Simulation summary

compound  space group  case  functional  result
monoclinic PtNiZn3  C2/c  -  HSE12s+SOC  calculated bandgap 0.0 eV
CsAgHfF6  P312  +6.75% shear strain between [1-100] and [11-20]  PET-OMat-S (machine-learned potential)  wavenumber of the lowest-lying optical phonon at the Brillouin zone centre (negative if imaginary) 28.57 cm⁻¹